| Crystal | Symmetry | Theory | Calculated E$_g$ (nonpolar reference) [eV] |
|---|---|---|---|
| CuMg2TeO6 | P1, No. 1 | r2SCAN meta-GGA | 1.64 |
| ScP$_3$O$_9$ | Cc, #9 | r2SCAN meta-GGA | 5.76 |
| TiZn$_2$ON$_2$ | Cmc2$_1$, #36 | r2SCAN meta-GGA | 1.96 |